First-principles data

MgBrAt (C2/m); rVV10; volume: 32.7 Å³/atom
InGaAl₂O₆ (C2/c); rMS-RPBEl; hole mass (harmonic mean over directions): 1.194 m_e